Simulation summary

| Compound | Symmetry | System | Method | Result |
|---|---|---|---|---|
| Lu₃Ga₅O₁₂ garnet | - | Tc_Lu | the study of a defect in HSE06 (in r2SCAN's lattice) | donor ionisation energy EC − ED calculated with HSE06 2.32 eV; HSE06 ionization energy of the deepest defect level, measured from the nearer band edge 2.32 eV |
| tetragonal Be₃Te₄Zn | I-42m, tetragonal | Hᵢ | the study of a defect in HSE06 (with r2SCAN's lattice and size correction) | donor ionisation energy EC − ED calculated with HSE06 1.91 eV; HSE06 acceptor ionisation energy of the defect, measured from the top of the valence band 0.83 eV; HSE06 ionization energy of the deepest defect level, measured from the nearer band edge 0.83 eV; HSE06 defect formation energy of interstitial hydrogen in the +1 charge state (Fermi level at the VBM, H₂ gas reservoir) 1.39 eV |